Simulation summary

r²SCAN gives Cu5Y6 (#71) a hyperbolic bandwidth of 0.00 eV and an interband ε2 averaged over 800–2500 nm of 38.
r²SCAN gives RhCuZn3 (Cmcm) a hyperbolic bandwidth of 0.00 eV and an interband ε2 averaged over 800–2500 nm of 46.
r²SCAN predicts that SrAg2Au (Cmcm) has a hyperbolic bandwidth of 0.00 eV and an interband ε2 averaged over 800–2500 nm of 36.
r²SCAN predicts that Pd3Mg5 (#189) has a hyperbolic bandwidth of 0.00 eV and an interband ε2 averaged over 800–2500 nm of 26.
r²SCAN gives Sn4In15Ca (#123) a hyperbolic bandwidth of 0.00 eV and an interband ε2 averaged over 800–2500 nm of 87.
r²SCAN gives Sr2CuZn3 (Fmmm) a hyperbolic bandwidth of 0.00 eV and an interband ε2 averaged over 800–2500 nm of 21.
r²SCAN gives IrTi6Se2 (#189) a hyperbolic bandwidth of 0.00 eV and an interband ε2 averaged over 800–2500 nm of 47.
r²SCAN predicts that PdAu2Zn8 (Imm2) has a hyperbolic bandwidth of 0.00 eV and an interband ε2 averaged over 800–2500 nm of 51.
r²SCAN predicts that ZnCuLa (#187) has a hyperbolic bandwidth of 0.00 eV and an interband ε2 averaged over 800–2500 nm of 47.
r²SCAN gives Sc2PdIn (P4/mmm) a hyperbolic bandwidth of 0.00 eV and an interband ε2 averaged over 800–2500 nm of 27.
r²SCAN gives Nb2NiRh (I4/mmm) a hyperbolic bandwidth of 0.00 eV and an interband ε2 averaged over 800–2500 nm of 46.
r²SCAN gives Co3Ga (P63/mmc) a hyperbolic bandwidth of 0.00 eV and an interband ε2 averaged over 800–2500 nm of 39.
r²SCAN gives MgZn2Ga (Cmcm) a hyperbolic bandwidth of 0.00 eV and an interband ε2 averaged over 800–2500 nm of 46.
r²SCAN predicts that Ga4Pt3IrSr2 (#115) has a hyperbolic bandwidth of 0.00 eV and an interband ε2 averaged over 800–2500 nm of 45.
r2SCAN+rVV10 gives PdBaSb (#187) a hyperbolic bandwidth of 0.46 eV and an interband ε2 averaged over 800–2500 nm of 9.2.
r²SCAN gives Ir2Mg9Sr (#141) a hyperbolic bandwidth of 0.00 eV and an interband ε2 averaged over 800–2500 nm of 50.